At the r2SCAN+rVV10 with HSE06 band edges level, the point defect Ni_Ga in tetragonal Ga2TeS2 (space group I4_1md, #109) shows an emission FWHM at room temperature for electron capture in charge state 0 of 0.28 eV.